Simulation summary

| compound | symmetry | case | method | remark | result | measured |
|---|---|---|---|---|---|---|
| K2UAsS5 | Cmc21 | - | r2SCAN+rVV10 | - | mean Bader charge (K) 0.83 e; mean Bader charge (U) 2.14 e; mean Bader charge (As) 0.89 e; mean Bader charge (S) -0.94 e | - |
| PdRe | P4/mmm | (101) face | r²SCAN | - | surface energy 2.06 J/m2 | - |
| NbRuTe2 | P21/c | - | r2SCAN+rVV10 | - | states at Fermi level with spin-orbit coupling 0.84 per eV per atom | - |
| Cu₂K₂S₄Th | C2/m | - | HSE06 | - | electronic permittivity 4.95; refractive index 2.23; birefringence 0.387; reflectance below the gap 0.144; electronic polarisability 28.3 Å³ per formula unit | - |
| P63/mmc BN(0001) on Imma Zn2SnO4(001) [spinel (100)] | - | - | r2SCAN+rVV10 | - | work of separation 0.653 J/m²; shortest distance across 1.52 Å; interface dipole -0.200 eV | - |
| Ag₂Cu | I4/mcm | - | r²SCAN | - | energy of formation 0.12 eV/atom | - |
| CdPb₃Zr₅ | P6₃/mcm | - | LDA | - | density of states within about 0.4 eV of the Fermi level 0.796 states/eV per atom | - |
| Ca₂La₃Ru | Immm | - | r²SCAN | - | field gradient Vzz (Ca) -0.89 ×10²¹ V/m²; field gradient's asymmetry (Ca) 0.14; quadrupole coupling size (Ca) 0.877 MHz; highest NQR line (Ca) 0.188 MHz; field gradient Vzz (Ru) 1.31 ×10²¹ V/m²; field gradient's asymmetry (Ru) 0.00 | - |
| AlCOSc | R3̄m | - | r²SCAN | - | shear modulus 130 GPa; Young's modulus 316 GPa; Poisson ratio 0.22; density 3.58 g/cm³; hydrostatic bulk modulus 185 GPa; universal anisotropy index 0.05 | - |
| AgIO₄ | I4₁/a | mobile electrons | r2SCAN + SOC | The undoped crystal's own electrons and holes change the coefficient by 10 μV/K or more up to 10¹⁹ per cm³ at 600 K and up to 10¹⁹ at 900 K, and the second set's often at heavier doping and lower temperature too. Those values hang on the gap, and on giving electrons and holes the same relaxation time. r2SCAN usually makes a gap too narrow. HSE06 gives these bands a gap of 1.62 eV | highest power factor over relaxation time (300 K) 2.5 ×10¹⁰ W/(m K² s); highest power factor over relaxation time (600 K) 6.8 ×10¹⁰ W/(m K² s); highest power factor over relaxation time (900 K) 12 ×10¹⁰ W/(m K² s) | - |
| AgGaSe₄Sn | I4̄ | at T = 600 K | r2SCAN+rVV10 | - | lattice thermal conductivity (a) 0.91 W/(m K); lattice thermal conductivity (b) 0.91 W/(m K); lattice thermal conductivity (c) 0.97 W/(m K) | - |
| I4/mmm Pt2Si(100) on F-43m NbRuSb(100) | - | - | r2SCAN+rVV10 | this method failed a lab check: work of separation | work of separation 2.69 J/m² | - |
| NaO₄PZn | P2₁/c | Mn on the Zn site | r2SCAN with HSE06 band edges | - | transition level above valence band (+2/+1) 0.20 eV; transition level below conduction band (+2/+1) 5.67 eV; transition level above valence band (+1/0) 1.69 eV; transition level below conduction band (+1/0) 4.18 eV | - |
| AlC₂GeNb₄ | P6̄m2 | - | HSEsol | - | density of states within about 0.4 eV of the Fermi level 0.317 states/eV per atom | - |
| Sc8Ag | I4/mmm | - | r²SCAN | - | theoretical band gap 0.00 eV | - |
| CaYAlO4 | I4mm | - | r²SCAN | - | elastic constant (C11) 320 GPa; elastic constant (C12) 82.5 GPa; elastic constant (C13) 123 GPa; elastic constant (C33) 329 GPa; elastic constant (C44) 125 GPa; elastic constant (C66) 122 GPa | - |
| Co₇Cu₃ | Amm2 | - | r²SCAN | - | density 9.136 g/cm³; mean distance to the nearest neighbour 2.456 Å; lattice constant a 4.047 Å; lattice constant b 2.481 Å; lattice constant c 21.84 Å; mean distance from Cu to its 10 nearest neighbours 2.500 Å | - |
| P4/nmm HfSiS(001) on Fm-3m BaO(100) | - | - | r2SCAN+rVV10 with HSE06 band edges | this method failed a lab check: a barrier's change between two metals on one substrate | electron barrier 2.55 eV; hole barrier 0.679 eV | - |
| Ga₀.₃₅Sn₀.₃₃Zn₀.₃₂Ox glass | - | - | r2SCAN+rVV10 | a learned potential made the glass | mean Born charge (Ga) 2.97 e; mean Born charge (O) -2.03 e; mean Born charge (Sn) 3.95 e; mean Born charge (Zn) 2.19 e | - |
| In₂KO₂Tl | Cm | at 6 gigapascals | MGGAC | - | density of states within about 0.2 eV of the Fermi level 0.104 states/eV per atom | - |
| F₃OW | P2₁2₁2₁ | at T = 600 K | r2SCAN+U | - | cubic forces at classical thermal displacements percent of harmonic 25; four phonon percent of heat carrying phonons scattering 26; tunnelling percent of conductivity 28 | - |
| O₁₂Sc₄Zr₃ | P1 | - | r²SCAN | - | energy of formation -3.78 eV/atom | - |
| AgHg2InSe4 | I-42m | -2% biaxial strain in the (001) plane | r2SCAN+D3(BJ) | - | volume 28.1 Å³/atom | - |
| CuLa₃Se₇Si | P6₃ | - | r2SCAN+rVV10 | - | rms displacement along one axis at 0 K (La) 0.037 Å; rms displacement along one axis at 0 K (Cu) 0.052 Å; rms displacement along one axis at 0 K (Si) 0.048 Å; rms displacement along one axis at 0 K (Se) 0.043 Å | - |
| AlBrCl₄Sb₂Te₂ | C2/c | - | r2SCAN+rVV10 | - | energy of formation -1.04 eV/atom | - |
| Mn3Al2Si3O12 | Ia-3d | - | revPBE+D3 | D3 may have made this false | energy of formation -2.45 eV/atom | formation enthalpy = -5693.6 kJ/mol (spessartine, 298 K) |
| YMgO(BO3) | Pnma | - | r2SCAN shifted to the HSE06 gap | - | refractive index at long wavelengths 1.73; electronic permittivity 2.99; refractive index at 589 nm 1.75; birefringence at long wavelengths 0.016; birefringence at 589 nm 0.017; Abbe number 61 | - |
| Ag₂F₂SeSr₂Te | P4mm | - | r2SCAN shifted to the HSE06 gap | - | theoretical onset above band gap 0.05 eV; onset of direct absorption at 10 per μm 3.78 eV; direct absorption at 589 nm 2.0 per μm; efficiency of an ideal solar cell 0.5 μm thick by direct absorption 21.7 % | - |
| ordered Mg₀.₅Zn₀.₅RhN | P4/mmm | - | WC | - | density of states within about 0.2 eV of the Fermi level 0.698 states/eV per atom | - |
| Bi₄Ga₅InNP | Pmm2 | - | LDA | - | density of states within about 0.4 eV of the Fermi level 0.133 states/eV per atom | - |
| Ir₂O₉Ra₃ | R3̄c | - | r²SCAN | - | density 9.22 g/cm³; energy above competing phases -50 meV/atom; cohesive energy 5.01 eV/atom | - |
| Ni(001)/PbWO₄(001) | - | - | r2SCAN+rVV10 | this method failed a lab check: a work of adhesion's change between two substrates | work of separation 1.36 J/m²; work of adhesion (at most twice the metal's surface energy) 1.36 J/m²; contact angle 122 degrees | - |